Calculated properties

rutile GeO2 by DFT-r2SCAN => cell volume V (Z = 2) 56.48 Å³
calcite-type MgCO3 by vdW-DF-cx+U => volume of the conventional unit cell (hexagonal axes, Z = 6) 280.4 Å³, volume per atom 9.348 Å³
YPt2Zn4 [P42/mnm, No. 136] by DFT-r2SCAN => unit cell volume (Z = 2) 234.2 Å³, volume per atom 16.73 Å³
TaWCo6 [P-6m2, No. 187] by WC => volume of the conventional unit cell 91.03 Å³, number of atoms in the cell 8
GdAlO3 perovskite [Pnma, No. 62] by DFT-r2SCAN => unit cell volume (Z = 4) 207.4 Å³
ordered TiS0.4Se1.6 [P-3m1, No. 164] by optB88-vdW => volume of the unit cell (15 atoms) 329.4 Å³
alpha-MnSe by HSE06+D3 => conventional cell volume 153.4 Å³, number of formula units Z 4, volume per atom 19.18 Å³
La3Cu3Bi4 [I-43d] by DFT-r2SCAN => cell volume V 1024 Å³, number of atoms in the cell 40, volume per atom 25.61 Å³
NaLiSe [F-43m, No. 216] by B3PW91 => unit-cell volume 272.7 Å³, number of atoms in the cell 12, volume per atom 22.72 Å³
Y2ScAlN4 [P2/m] by PET-OMAD-S (machine-learned potential) => unit-cell volume (8 atoms) 96.43 Å³, volume per atom 12.05 Å³
In2SbAs [P-4m2] by DFT-PBE => unit cell volume (4 atoms) 132.1 Å³, volume per atom 33.02 Å³
CePdAsO [P4/nmm, No. 129] by DFT-r2SCAN => conventional cell volume 141.8 Å³, number of atoms in the cell 8
Ge4PbC3 [P3m1, No. 156] by PET-OMAD-S (machine-learned potential) => conventional cell volume 129.0 Å³, number of atoms in the cell 8
Rh2PtAl4 [R-3m, No. 166] by DFT-r2SCAN => cell volume (hexagonal axes, 21 atoms) 310.5 Å³
Sr3Se2Te [P-3m1, No. 164] by DFT-r2SCAN => unit cell volume 198.7 Å³, number of atoms in the cell 6
AuO [P21/c, No. 14] by DFT-r2SCAN => cell volume (Z = 4) 118.2 Å³, volume per atom 14.78 Å³
Lu2Mn3FeB4 [P42/mcm, No. 132] by DFT-r2SCAN => unit cell volume 231.2 Å³, number of atoms in the cell 20
VSi [I41/amd, No. 141] by DFT-PBE => unit cell volume 213.4 Å³, number of formula units Z 8
GeAsP [P1, No. 1] by r²SCAN+rVV10 => unit cell volume 146.6 Å³, number of atoms in the cell 6
TlSr8Cu15O16 [C2/m] by DFT-HSE06 => cell volume (Z = 2) 1254 Å³
Ta2Nb5 [R-3m, No. 166] by r²SCAN+SOC => unit cell volume (hexagonal axes) 378.6 Å³, number of formula units Z 3
hollandite TiO2 [I4/m] by DFT-r2SCAN => volume of the unit cell 307.7 Å³, number of formula units Z 8, volume per atom 12.82 Å³
hexagonal diamond Si by SCC-DFTB (tight binding) => unit-cell volume 81.48 Å³, number of atoms in the cell 4, volume per atom 20.37 Å³
A15 V3As [Pm-3n, No. 223] by WC => volume of the conventional unit cell 103.3 Å³, number of atoms in the cell 8